Computed values

Sc2TiO5 (Cmc21), electrons / r²SCAN with spin–orbit coupling / Seebeck coefficient at 300 K (doping 1e+18 per cm³) -726 μV/K / Seebeck coefficient at 300 K (doping 1e+19 per cm³) -528 μV/K / Seebeck coefficient at 300 K (doping 1e+20 per cm³) -331 μV/K / Seebeck coefficient at 300 K (doping 1e+21 per cm³) -143 μV/K
2H-gallium phosphide, holes / HSE06 with spin–orbit coupling / Seebeck coefficient at 300 K (doping 1e+18 per cm³) 457 μV/K / Seebeck coefficient at 300 K (doping 1e+19 per cm³) 271 μV/K / Seebeck coefficient at 300 K (doping 1e+20 per cm³) 117 μV/K / Seebeck coefficient at 300 K (doping 1e+21 per cm³) 37 μV/K
Pb2CdO2Cl2 (C2/m), electrons / r²SCAN with spin–orbit coupling / Seebeck coefficient at 300 K (doping 1e+18 per cm³) -488 μV/K / Seebeck coefficient at 300 K (doping 1e+19 per cm³) -293 μV/K / Seebeck coefficient at 300 K (doping 1e+20 per cm³) -120 μV/K / Seebeck coefficient at 300 K (doping 1e+21 per cm³) -23 μV/K
cristobalite-type boron arsenate, holes / r²SCAN with spin–orbit coupling / Seebeck coefficient at 300 K (doping 1e+18 per cm³) 781 μV/K / Seebeck coefficient at 300 K (doping 1e+19 per cm³) 583 μV/K / Seebeck coefficient at 300 K (doping 1e+20 per cm³) 386 μV/K / Seebeck coefficient at 300 K (doping 1e+21 per cm³) 199 μV/K
CdSnSbP (I2_12_12_1, #24), electrons in the conduction band / HSE06 with spin–orbit coupling / Seebeck coefficient at 300 K (doping 1e+18 per cm³) -124 μV/K / Seebeck coefficient at 300 K (doping 1e+19 per cm³) -44 μV/K
BaPdO3 (P6_3mc, #186), electrons in the conduction band / HSE06 with spin–orbit coupling / Seebeck coefficient at 300 K (doping 1e+18 per cm³) -704 μV/K / Seebeck coefficient at 300 K (doping 1e+19 per cm³) -506 μV/K / Seebeck coefficient at 300 K (doping 1e+20 per cm³) -309 μV/K / Seebeck coefficient at 300 K (doping 1e+21 per cm³) -127 μV/K
Zn5In2S8 (I-4m2), electrons / HSE06 with spin–orbit coupling / Seebeck coefficient at 300 K (doping 1e+18 per cm³) -292 μV/K / Seebeck coefficient at 300 K (doping 1e+19 per cm³) -120 μV/K / Seebeck coefficient at 300 K (doping 1e+20 per cm³) -32 μV/K
Ca2InNbO6 (P2_1/c, #14), holes / r²SCAN with spin–orbit coupling / Seebeck coefficient at 300 K (doping 1e+18 per cm³) 775 μV/K / Seebeck coefficient at 300 K (doping 1e+19 per cm³) 576 μV/K / Seebeck coefficient at 300 K (doping 1e+20 per cm³) 378 μV/K / Seebeck coefficient at 300 K (doping 1e+21 per cm³) 184 μV/K
pyrochlore La2Hf2O7 (Fd-3m), holes / HSE06 with spin–orbit coupling / Seebeck coefficient at 300 K (doping 1e+18 per cm³) 564 μV/K / Seebeck coefficient at 300 K (doping 1e+19 per cm³) 368 μV/K / Seebeck coefficient at 300 K (doping 1e+20 per cm³) 190 μV/K / Seebeck coefficient at 300 K (doping 1e+21 per cm³) 103 μV/K
Ga2TeS2 (I4_1md, #109), electrons in the conduction band / r²SCAN with spin–orbit coupling / Seebeck coefficient at 300 K (doping 1e+18 per cm³) -514 μV/K / Seebeck coefficient at 300 K (doping 1e+19 per cm³) -319 μV/K / Seebeck coefficient at 300 K (doping 1e+20 per cm³) -149 μV/K / Seebeck coefficient at 300 K (doping 1e+21 per cm³) -49 μV/K
Ba2ZnAsN (P2_1/m, #11), electrons in the conduction band / HSE06 with spin–orbit coupling / Seebeck coefficient at 300 K (doping 1e+18 per cm³) -586 μV/K / Seebeck coefficient at 300 K (doping 1e+19 per cm³) -388 μV/K / Seebeck coefficient at 300 K (doping 1e+20 per cm³) -195 μV/K / Seebeck coefficient at 300 K (doping 1e+21 per cm³) -51 μV/K
Pb2VO2F5 (P-1, #2), holes / r²SCAN with spin–orbit coupling / Seebeck coefficient at 300 K (doping 1e+18 per cm³) 654 μV/K / Seebeck coefficient at 300 K (doping 1e+19 per cm³) 456 μV/K / Seebeck coefficient at 300 K (doping 1e+20 per cm³) 262 μV/K / Seebeck coefficient at 300 K (doping 1e+21 per cm³) 89 μV/K